Calculated properties

## single-layer α-In2Se3 (octahedral In down)/NbSe2
r2SCAN+rVV10 results
unrelaxed work of separation: 0.257 J/m²
spacing: 3.36 Å
work function of the contact: 5.79 eV
change of vacuum level on adding the sheet: -1.39 eV

## Ni2FeSb (P4/nmm, No. 129)
r2SCAN results
bulk modulus: 58 GPa

## ZnIr2Se4 (Fd-3m, No. 227), calculated at 600 K
r2SCAN results
frequency below which heat is carried in 100 nm grains (50%): 56 cm-1
frequency below which heat is carried in 100 nm grains (90%): 141 cm-1

## Dy3Rh7Si4 (C2/m)
r2SCAN results
remark: 4f moments left out
net moment: 0.00 μB per atom